DFT results

According to MS1, orthorhombic IrRuO₄ in Pmn2₁ has a conventional cell volume (Z = 2) of 127.5 Å³. At the MACE-MPA-0 (machine-learned potential) level, RuAgZnSn in F-43m shows a cell volume V of 262.7 Å³ and a number of formula units Z of 4. According to r²SCAN, Ti2Pt2GeSi in R3m has a unit cell volume (hexagonal axes, 18 atoms) of 309.2 Å³. According to r²SCAN, W3Re2Si3C in P63/mcm has a conventional cell volume (18 atoms) of 234.7 Å³ and a volume per atom of 13.04 Å³. At the r²SCAN level, tetragonal BeNi₄B in P4/nbm shows a unit cell volume (12 atoms) of 106.3 Å³. According to rVV10, Pd3Te4 in C2/m has a unit cell volume of 347.8 Å³, a number of formula units Z of 2 and a volume per atom of 24.84 Å³. At the r²SCAN level, hexagonal AlPd₂Hf in P6₃/mmc shows a conventional cell volume (8 atoms) of 134.2 Å³ and a volume per atom of 16.77 Å³. According to r²SCAN+rVV10, orthorhombic AuF₃ in Cmcm has a cell volume V (Z = 4) of 292.8 Å³. According to SevenNet-l3i5 (machine-learned potential), Ta2TiCN2 in Cm has a conventional cell volume (24 atoms) of 275.3 Å³ and a volume per atom of 11.47 Å³. At the r²SCAN level, hexagonal YLuO₃ in P6₃/mmc shows a unit cell volume (10 atoms) of 148.8 Å³. At the PBEsol level, IrCu in P-6m2 shows a unit cell volume (2 atoms) of 26.09 Å³. At the r²SCAN level, KGe3As3 in Pbam shows a unit cell volume (Z = 4) of 764.4 Å³. According to r²SCAN, orthorhombic Al₄Au₄Sr₃ in Immm has a cell volume of 489.5 Å³ and a number of atoms in the cell of 22. At the r²SCAN+rVV10 level, monoclinic HBr₃ in P2₁ shows a unit cell volume (Z = 2) of 212.5 Å³. According to EAM (force field), tetragonal Cu₃Ta in P4/mmm has a volume of the unit cell (Z = 1) of 52.38 Å³. According to LDA, orthorhombic Ta₂CN in Cmc2₁ has a unit cell volume of 171.6 Å³ and a number of atoms in the cell of 16. At the r²SCAN level, Na4SiO4 in Cmcm shows a unit cell volume (36 atoms) of 456.5 Å³. According to r²SCAN, hexagonal Sr₃BO₃As in P6₃/mmc has a conventional cell volume (16 atoms) of 314.1 Å³. At the r²SCAN level, orthorhombic NbRuK₂O₆ in Fmm2 shows a volume of the unit cell of 533.2 Å³ and a number of formula units Z of 4. According to r²SCAN+rVV10, orthorhombic ZrCuCsS₃ in Cmcm has a unit cell volume (24 atoms) of 565.9 Å³. At the r²SCAN level, orthorhombic HfCuTlSe₃ in Cmcm shows a cell volume V of 573.6 Å³ and a number of formula units Z of 4. According to r²SCAN, orthorhombic V₂BaO₆ in C222 has a unit cell volume (Z = 6) of 851.6 Å³. According to r²SCAN, hexagonal BeCuTh in P6₃/mmc has a volume of the conventional unit cell of 111.3 Å³ and a number of formula units Z of 2. At the r²SCAN level, tetragonal AlCu₂Pt in P4/mmm shows a volume of the unit cell of 52.04 Å³ and a number of atoms in the cell of 4.